First-principles data

DFT (PBE) predicts that AlCrSbO6 [P-31c] has a largest atomic moment of 1.86 μB, a magnetisation of 0.26 T, a size of the spin polarisation at Fermi level of 100 % and a lead of parallel spins over the best other order of 25.3 meV per magnetic atom.
LDA (VWN) predicts that an atomically thin sheet of PtNiS₂ [R3m] (2 layers thick) has a density of states within about 0.2 eV of the Fermi level of 0.589 states/eV per atom.